SnGe4C [I-4m2] was studied in DFT-r2SCAN, where its conventional cell volume (12 atoms) equals 247.3 Å³ and its volume per atom equals 20.61 Å³.
Within vdW-DF-cx, orthorhombic WP is found to have a cell volume (8 atoms) of 116.5 Å³.
PdNiGe2 [P21/m] was studied in DFT-PBEsol, where its unit cell volume (Z = 2) equals 116.1 Å³ and its volume per atom equals 14.51 Å³.
VCl3 [R-3] was studied in PBE+U, where its volume of the conventional unit cell (hexagonal axes) equals 684.0 Å³ and its number of atoms in the cell equals 24.
Within LAK, TlPbI3 [Cmcm] is found to have a unit cell volume (20 atoms) of 898.2 Å³ and a volume per atom of 44.91 Å³.
Ge2PdNiSi4 [Pm] was studied in DFT-PBE, where its volume of the unit cell equals 134.8 Å³ and its number of atoms in the cell equals 8.
Ti2IrAg [P4/mmm] was studied in rMS-RPBEl, where its volume of the unit cell equals 63.45 Å³, its number of formula units Z equals 1 and its volume per atom equals 15.86 Å³.
Mn2FePt9 [P-3m1] was studied in PET-OMat-S (machine-learned potential), where its cell volume V equals 180.6 Å³ and its number of atoms in the cell equals 12.